DFT results

We ran r²SCAN on La$_2$Fe$_6$Co$_6$P$_7$ (space group P-6, #174) and found that its E above hull is 94 meV/atom, its cohesive energy (E$_{coh}$) is 4.77 eV atom⁻¹, its DOS(E$_F$) is 0.46 per eV per atom, its bare Sommerfeld coefficient is 22.7 mJ/(mol K²) and its ρ is 7.38 g/cm^3.
We ran PBEsol, quasi-harmonic to first order, at constant pressure, with the electrons' part, if any on Ba$_4$Mo$_6$O$_{19}$ (space group I23, #197) and found that its heat capacity at constant pressure at 300 K by PBEsol is 568 J/(mol K).
We ran r2SCAN+rVV10 on SrY$_2$Se$_4$ (space group Cmcm, #63) and found that its molar heat capacity at constant volume at 50 K is 67.9 J/(mol K), its molar heat capacity at constant volume at 100 K is 128.1 J/(mol K), its molar heat capacity at constant volume at 200 K is 160.3 J/(mol K), its molar heat capacity at constant volume at 298 K is 168.0 J/(mol K), its molar heat capacity at constant volume at 600 K is 172.9 J/(mol K) and its molar heat capacity at constant volume at 1000 K is 174.3 J/(mol K).
We ran r2SCAN+rVV10 on Ac2RhBr (space group R-3m) and found that its E above hull is 0.0 meV/atom, its cohesive energy (E$_{coh}$) is 5.04 eV atom⁻¹, its DOS(E$_F$) is 0.20 per eV per atom, its bare Sommerfeld coefficient is 1.84 mJ/(mol K²), its ρ is 8.07 g/cm^3 and its ΔE$_f$ with SOC is -1.284 eV atom⁻¹.